[r2SCAN+rVV10] amorphous Sb19Ge16S43Te22 (remark: a learned potential made the glass): vibrational entropy at 300 K = 4.64 k_B per atom, ZPE = 31.6 meV per atom
[r²SCAN] CaMgAuAl intermetallic in No. 38: E_hull = 15 meV per atom, crystal binding energy relative to isolated atoms = 3.27 eV atom⁻¹, DOS at EF = 0.35 per eV per atom, band-structure Sommerfeld coefficient γ_band = 3.28 mJ/(mol K²), D_calc = 5.47 g/cm^3, formation enthalpy with spin-orbit coupling = -0.594 eV atom⁻¹
[PBEsol+DMFT] VNi2Si2 in I4/mmm: Sommerfeld constant = 13.300 mJ/(mol K²)
[PBEsol+DMFT] gold nickel tin antimonide (Au2Ni2SnSb) in No. 107: Sommerfeld constant = 11.544 mJ/(mol K²)
[r²SCAN] YPt4In6 intermetallic in No. 121: E_hull = 53 meV per atom, crystal binding energy relative to isolated atoms = 4.46 eV atom⁻¹, DOS at EF = 0.18 per eV per atom, band-structure Sommerfeld coefficient γ_band = 4.7 mJ/(mol K²), D_calc = 10.67 g/cm^3, formation enthalpy with spin-orbit coupling = -0.692 eV atom⁻¹
[r2SCAN+rVV10] Zn4TeSe3 in No. 160: equilibrium volume at 300 K = 24.00 A^3/atom, density at 300 K = 5.41 g/cm^3, static bulk modulus = 63 GPa, bulk modulus K at T = 0 K = 62 GPa, bulk modulus K at T = 300 K = 61 GPa, Cp at 300 K = 191.2 J/(mol K)
[PET-OMAD-S (machine-learned potential)] beryllium cadmium sulfide (BeCd2S3) in No. 119: lowest ω_opt(Γ) (< 0 if imaginary) = 48.43 cm⁻¹, orientation-averaged linear thermal expansion coefficient αL(300 K) = 6.057 10⁻⁶/K, heat-capacity-weighted average of the mode Grüneisen parameters at 300 K = 0.711, Cp at 300 K = 132.24 J/(mol K), S(298.15 K) = 177.12 J/(mol K)
[r²SCAN] BaCa2Ag in Immm: E_hull = 62 meV per atom, crystal binding energy relative to isolated atoms = 2.38 eV atom⁻¹, DOS at EF = 0.92 per eV per atom, band-structure Sommerfeld coefficient γ_band = 8.72 mJ/(mol K²), D_calc = 3.50 g/cm^3